MgSb2O6 (space group P-31m); DFT (r2SCAN); volume of the conventional unit cell: 105.1 Å³; number of formula units Z: 1
Ag12Sn3Sb (space group Pmm2); PET-OMat-S (machine-learned potential); unit cell volume (Z = 1): 312.8 Å³; volume per atom: 19.55 Å³
AgScZr2O6 (space group P2/m); DFT (r2SCAN); unit cell volume (20 atoms): 362.0 Å³; volume per atom: 18.10 Å³
half-Heusler LuPtBi (space group F-43m); HSEsol; unit cell volume: 282.1 Å³; number of formula units Z: 4